[r2SCAN] chromium diboride (P6_3/mmc) (remark: the magnetic order is undecided): total spin moment per formula unit = 0.00 μB
[r2SCAN] cobalt aluminum silicide (Co2Al2Si) (P-3m1): total spin moment per formula unit = 0.00 μB
[r2SCAN+rVV10] CrSiO2F2 (Cmcm): total spin moment per formula unit = 0.00 μB
[r2SCAN] cerium thorium oxide (Ce2ThO6) (Immm): total spin moment per formula unit = 0.00 μB